DFT results

Task: estimate the DFT (r2SCAN) result for Ti3N (space group P6_322, #182).
Answer: plasma energy 1.9 eV, root mean square Fermi speed 0.24 ×10⁶ m/s, states of both spins at Fermi level 0.32 per eV per atom, electron phonon coupling lambda 0.24, transport electron phonon coupling 0.28 and phonon energy below which half of the transport coupling lies 22 meV

Q: What does DFT (PBEsol) give for NiCu (space group P4/nmm, #129)?
A: The plasma energy (carriers by spin, majority) is 4.8 eV, the states at Fermi level (carriers by spin, majority) is 0.20 per eV per atom, the electron phonon coupling lambda (carriers by spin, majority) is 0.071, the transport electron phonon coupling (carriers by spin, majority) is 0.072, the plasma energy (carriers by spin, minority) is 2.9 eV and the states at Fermi level (carriers by spin, minority) is 1.33 per eV per atom.

Task: estimate the DFT (PBEsol) result for Fe7Al (space group I4/mmm).
Answer: plasma energy (carriers by spin, majority) 2.4 eV, states at Fermi level (carriers by spin, majority) 0.87 per eV per atom, electron phonon coupling lambda (carriers by spin, majority) 0.58, transport electron phonon coupling (carriers by spin, majority) 0.52, plasma energy (carriers by spin, minority) 1.7 eV and states at Fermi level (carriers by spin, minority) 0.36 per eV per atom

Q: What does DFT (r2SCAN) give for alpha-MoSi2 (space group I4/mmm, #139)?
A: The plasma energy is 2.3 eV, the root mean square Fermi speed is 0.63 ×10⁶ m/s, the coupling weighted logarithmic mean phonon energy is 29 meV, the coupling weighted root mean square phonon energy is 36 meV, the lambda times mean square phonon energy is 100 meV² and the phonon energy below which half of lambda lies is 34 meV.

Q: What does DFT (r2SCAN) give for Zr2SnC MAX phase (space group P6_3/mmc, #194)?
A: The plasma energy is 4.9 eV, the root mean square Fermi speed is 0.69 ×10⁶ m/s, the states of both spins at Fermi level is 0.36 per eV per atom, the electron phonon coupling lambda is 0.35, the transport electron phonon coupling is 0.40 and the phonon energy below which half of the transport coupling lies is 18 meV.

Task: estimate the DFT (PBEsol) result for NpB12 (space group Fm-3m).
Answer: plasma energy (carriers by spin, majority) 1.2 eV, states at Fermi level (carriers by spin, majority) 0.54 per eV per atom, electron phonon coupling lambda (carriers by spin, majority) 0.056, transport electron phonon coupling (carriers by spin, majority) 0.079, plasma energy (carriers by spin, minority) 3.4 eV and states at Fermi level (carriers by spin, minority) 0.086 per eV per atom

Q: What does PBEsol + SOC give for Zr3PtCu2Al3 (space group P-62m, #189)?
A: The plasma energy is 2.3 eV, the root mean square Fermi speed is 0.27 ×10⁶ m/s, the coupling weighted logarithmic mean phonon energy is 18 meV, the coupling weighted root mean square phonon energy is 20 meV, the lambda times mean square phonon energy is 110 meV² and the phonon energy below which half of lambda lies is 18 meV.

Task: estimate the DFT (r2SCAN) result for Sc2GeSe (space group R-3m).
Answer: plasma energy (a) 2.5 eV and plasma energy (c) 2.3 eV